DFT results

## cubic KAg₂AlF₆ in Fm3̄m
r²SCAN results
unit cell volume: 585.5 Å³
number of formula units Z: 4
volume per atom: 14.64 Å³

## orthorhombic GdY₃Cu₂O₈ in Amm2
r²SCAN results
conventional cell volume (Z = 2): 347.2 Å³
volume per atom: 12.40 Å³

## trigonal copper(II) hexafluorotitanate in P3̄1c
PBEsol results
cell volume (Z = 2): 193.6 Å³

## hexagonal YNiSi in P6̄m2
r²SCAN results
volume of the conventional unit cell: 163.3 Å³
number of atoms in the cell: 9

## monoclinic BaAt₂·2H₂O in C2/c
r²SCAN results
cell volume (36 atoms): 720.7 Å³

## rhombohedral aluminum nitride in R3m
LDA results
unit cell volume (hexagonal axes, 30 atoms): 306.3 Å³
volume per atom: 10.21 Å³

## calcium ferrite-type MgAl2O4 in Pnma
HSE06 results
cell volume V (28 atoms): 238.6 Å³
volume per atom: 8.520 Å³

## tetragonal zirconium germanate in I4̄m2
SevenNet-0 (machine-learned potential) results
unit cell volume: 156.2 Å³
number of atoms in the cell: 12
volume per atom: 13.02 Å³

## IrPb2 in Fm-3m
r²SCAN results
unit cell volume (12 atoms): 291.8 Å³

## rhombohedral Na₉ZnMn₂O₃F₉ in R3m
r2SCAN+U results
unit cell volume (hexagonal axes): 891.4 Å³
number of formula units Z: 3
volume per atom: 12.38 Å³

## orthorhombic MgCdHgTe₃ in Imm2
LDA results
unit-cell volume: 393.8 Å³
number of atoms in the cell: 12

## rhombohedral MgBeW₂N₄ in R3m
B3LYP results
cell volume (hexagonal axes): 227.8 Å³
number of atoms in the cell: 24
volume per atom: 9.490 Å³